Simulation summary

r2SCAN+rVV10 predicts that the (001) GeLi<sub>4</sub>Pd<sub>2</sub>Te surface (space group P-4m2, #115) has a work function Φ of 3.9 eV.

HSE06 gives C12H8Br2N2O2Ru (space group Pc) a calculated E<sub>g</sub> (direct) of 3.19 eV and a calculated E<sub>g</sub> (with SOC) of 3.03 eV.

HSE06 predicts that the (110) Ag<sub>2</sub>AsF<sub>5</sub>O surface (space group Imm2, #44) (terminated by F over Ag, from the bulk band edges) has a valence band maximum below the vacuum level of 7.8 eV.

r2SCAN+rVV10 gives stannite Cu2CdSiTe4 (space group I-42m) (at 300 K) a phonon frequency below which 50% of the heat is carried of 28 1/cm and a phonon frequency below which 90% of the heat is carried of 72 1/cm.

r2SCAN gives lead replacing aluminum (Pb<sub>Al</sub>) in AlAs<sub>5</sub>BGa<sub>3</sub> (space group Imm2, #44) (1 in 5) an a-axis length of 3.891 Å, a b lattice parameter of 3.901 Å, a lattice constant c of 27.91 Å, an average distance from the dopant site to its 4 nearest neighbors of 2.658 Å and a ΔV<sub>atom</sub>/V<sub>atom</sub> of 1.573 %.

r2SCAN predicts that the (11-3) double perovskite IrLa<sub>2</sub>NiO<sub>6</sub> surface (terminated by O over 3 O) has a direction-averaged surface stress (tensile positive) of 1.8 N/m.

r2SCAN predicts that HfNi<sub>6</sub>Ti (space group P6<sub>3</sub>/mmc, #194) has a ρ<sub>calc</sub> of 10.01 g/cc, an energy above the convex hull of competing phases of 21 meV atom⁻¹, an E<sub>coh</sub> per atom of 5.33 eV atom⁻¹ and a Fermi-level density of states of 0.18 per eV per atom.

r2SCAN predicts that AgBa<sub>5</sub> (space group P4/mmm, #123) has a nearest-neighbour bond length d(Ba–Ag) of 3.57 Å and a shortest Ba–Ba distance of 3.85 Å.

r2SCAN+U predicts that Cu<sub>3</sub>FeNa<sub>4</sub>O<sub>8</sub> (space group R-3m, #166) has an energy above hull (E<sub>hull</sub>) of 35 meV atom⁻¹ and a ρ<sub>calc</sub> of 4.75 g/cc.

r2SCAN predicts that chalcopyrite BeP<sub>2</sub>Sn has a static dielectric constant ε<sub>0</sub> of 12.

r2SCAN predicts that Fe<sub>2</sub>Li<sub>2</sub>MgN<sub>10</sub>Ti<sub>5</sub> (space group Cm, #8) has a rigidity modulus of 143 GPa and a modulus of elasticity of 348 GPa.

r2SCAN+U predicts that CrO<sub>5</sub>TiY (space group Pbam, #55) has a one-dimensional r.m.s. amplitude of vibration of yttrium atoms at 298 K of 0.066 Å, a one-dimensional r.m.s. amplitude of vibration of chromium atoms at 298 K of 0.057 Å, a one-dimensional r.m.s. amplitude of vibration of titanium atoms at 298 K of 0.058 Å and a one-dimensional r.m.s. amplitude of vibration of oxygen atoms at 298 K of 0.077 Å.

r2SCAN+SOC predicts that Mo<sub>2</sub>Ti<sub>2</sub>V (space group R-3m, #166) has a volume of 15 Å3/atom.

SevenNet-0 (machine-learned potential) gives Cu<sub>2</sub>LaMgZn<sub>2</sub> (space group P-3m1, #164) (on the lattice of MgLaAu2Zn2) a lowest zone-center optical phonon frequency (negative if imaginary) of 54.24 1/cm.

LDA gives a neutral N interstitial in Mg2Sc6C (space group Fm-3m) (36-atom cell, from the pure elements) (remark: doubtful: it includes the strain energy of another functional's geometry) a formation energy of -5.2 eV.

r2SCAN gives Ga<sub>3</sub>Zn<sub>7</sub> (space group P-1, #2) a bulk resistivity times mean free path along the axis where the product is largest of 14.7 ×10⁻¹⁶ Ω m².